Calculated properties

NaPt3B (sodium platinum boride) (P6/mmm, No. 191), (10-10) surface plane, top layer Na2Pt2, then B | DFT-r2SCAN | work function 4.1 eV
cubic C (110) deposited on monoclinic SrNb2O6 (010) | r²SCAN+rVV10 with HSE06 band edges | valence offset (film less substrate) 2.11 eV | conduction offset (film less substrate) 2.90 eV
CoNi2InB (cobalt nickel indium boride) (P4/mmm, No. 123) | DFT-r2SCAN | electrons per atom (filled shells, Co 3d) 7.9 | band centre from the Fermi level (filled shells, Co 3d) -2.30 eV | electrons per atom (filled shells, Ni 3d) 8.8 | band centre from the Fermi level (filled shells, Ni 3d) -2.23 eV | electrons per atom (filled shells, In 5s) 1.2 | band centre from the Fermi level (filled shells, In 5s) -6.63 eV
Ag3Sb (Pmmn) | OFR2 | density 9.79 g/cm³ | states at Fermi level 0.22 per eV per atom; vs measured: Ag3Sb (dyscrasite, Pmm2): density 9.72 g/cm³ (calculated from X-ray cell)
Gd deposited on Cd2SeTe (110) | DFT-r2SCAN | interface energy -2.33 J/m²
Ga5As3S3 (Pmm2, No. 25), As vacancy, 1c site (0.5, 0, 0.26), most favorable growth conditions for this defect | r²SCAN with HSE06 band edges (remark: further charges may be stable) | formation energy with Fermi level in mid gap 2.56 eV
RhBO3 (Cmcm, No. 63) | DFT-r2SCAN | electronic permittivity by r2SCAN 6.49
Ba5As2O2 (Ima2), electrons | r²SCAN + SOC | Seebeck coefficient at 300 K (doping 1e+18 per cm³) -361 μV/K | Seebeck coefficient at 300 K (doping 1e+19 per cm³) -178 μV/K | Seebeck coefficient at 300 K (doping 1e+20 per cm³) -70 μV/K | Seebeck coefficient at 300 K (doping 1e+21 per cm³) -32 μV/K